{"compound": "La₂₄InTi₇O₄₈", "space_group": "P1, no. 1", "method": "HSE", "remark": "the magnetic order is undecided", "magnetic moment [μB/formula unit]": 1.00}
{"compound": "layered perovskite Sr₂VO₄", "method": "r²SCAN", "remark": "the magnetic order is undecided", "total spin moment per formula unit [μB]": 1.00}
{"compound": "Mn₂AlSn₃Si₃", "space_group": "Cmmm, no. 65", "method": "r²SCAN", "total magnetic moment [μB/formula unit]": 0.28}
{"compound": "BaLa₂ZnO₅", "space_group": "I4/mcm, no. 140", "method": "r²SCAN0", "magnetic moment per formula unit [μB]": 0.00}
{"compound": "Sr₆Pb₁₂(OH)₄S₁₅Br₂", "space_group": "Cm, no. 8", "method": "vdW-DF3-opt2", "total magnetic moment [μB/formula unit]": 0.00}
{"compound": "BiMg₂₄Al₁₅N₃₂", "space_group": "P1, no. 1", "method": "r²SCANh", "net moment [μB/formula unit]": 0.00}
{"compound": "VO₂", "space_group": "P4₂nm, no. 102", "method": "revPBE", "remark": "not the ground state", "magnetic moment per formula unit [μB]": 0.00}
{"compound": "nordenskiöldine (CaSn(BO₃)₂)", "method": "HSE", "total spin moment per formula unit [μB]": 0.00}
{"compound": "Sr₄CoP₃", "space_group": "P2₁/m, no. 11", "method": "r²SCAN", "magnetic moment [μB/formula unit]": 0.00}
{"compound": "LiBiO₂", "space_group": "C2/c, no. 15", "method": "HSE", "total spin moment per formula unit [μB]": 0.00}
{"compound": "Cs₃TeF", "space_group": "Pm3̄m, no. 221", "method": "r²SCAN+rVV10", "total spin moment [μB per formula unit]": 0.00}
{"compound": "In3Al5O12", "space_group": "Ia-3d", "method": "HSE06+D3", "magnetic moment [μB/formula unit]": 0.00}
{"compound": "Cu₁₂Nb₃SbTe₁₆", "space_group": "I4̄3m, no. 217", "method": "HSEsol", "total magnetization [μB per formula unit]": 0.00}
{"compound": "scheelite-type KReO₄", "method": "r²SCAN", "magnetic moment per formula unit [μB]": 0.00}
{"compound": "SrHfTaVCo₂RuSb₄", "space_group": "R3m, no. 160", "method": "GGA-PBEsol", "total magnetic moment [μB/formula unit]": 0.00}
{"compound": "UTa2WC4", "space_group": "P63/mmc", "method": "r²SCAN", "remark": "the magnetic order is undecided", "net magnetic moment [μB/formula unit]": 0.00}
{"compound": "MnC₂O₆", "space_group": "R3̄, no. 148", "method": "r²SCAN+rVV10", "magnetic moment [μB/formula unit]": 3.00}
{"compound": "Ni2CoIr3S8", "space_group": "R-3m", "method": "r²SCAN", "total magnetic moment per formula unit [μB]": 0.00}
{"compound": "Hf₁₆C₁₅", "space_group": "R3̄m, no. 166", "method": "r²SCAN", "magnetic moment [μB/formula unit]": 0.00}
{"compound": "Ti₅Tc₄Co₂", "space_group": "Cmcm, no. 63", "method": "r²SCAN", "total magnetic moment per formula unit [μB]": 0.00}
{"compound": "Lu₃MgCo₂", "space_group": "P4/mmm, no. 123", "method": "r²SCAN", "magnetic moment [μB/formula unit]": 1.20}
{"compound": "Zr₃Pd₃Sb₄", "space_group": "I4̄3d, no. 220", "method": "r²SCAN", "total magnetization [μB per formula unit]": 0.00}
{"compound": "Co3Cu3Sb2", "space_group": "P4mm", "method": "LDA", "magnetic moment [μB/formula unit]": 0.00}
{"compound": "BaV₆O₁₁", "space_group": "P6₃/mmc, no. 194", "method": "r²SCAN+rVV10", "total spin moment [μB per formula unit]": 10.00}
{"compound": "Mg₄Zn₇O₁₁", "space_group": "Cc, no. 9", "method": "r²SCAN", "net magnetic moment [μB/formula unit]": 0.00}
{"compound": "LiInPaCl₆", "space_group": "P3̄1c, no. 163", "method": "r²SCAN+rVV10", "total spin moment [μB/formula unit]": 1.00}
{"compound": "In₂Nb₄O₁₁", "space_group": "R3̄c, no. 167", "method": "r²SCAN", "total spin moment [μB/formula unit]": 0.00}
{"compound": "Dy₁₃Tl₂", "space_group": "P1̄, no. 2", "method": "r²SCAN", "remark": "4f moments left out; the magnetic order is undecided", "net magnetic moment [μB/formula unit]": 0.00}
{"compound": "Ca3Ta4O12F2", "space_group": "R-3m", "method": "r²SCAN", "magnetic moment [μB per formula unit]": 0.00}
{"compound": "MgZr₂Ni₉", "space_group": "P4/mmm, no. 123", "method": "r²SCAN", "magnetic moment per formula unit [μB]": 1.19}
{"compound": "CuMg₂InSe₄", "space_group": "I4̄2m, no. 121", "method": "r²SCANh", "net moment per formula unit [μB]": 0.00}
{"compound": "CaY₃Te₃I₂", "space_group": "P3m1, no. 156", "method": "r²SCAN+rVV10", "magnetic moment per formula unit [μB]": 0.00}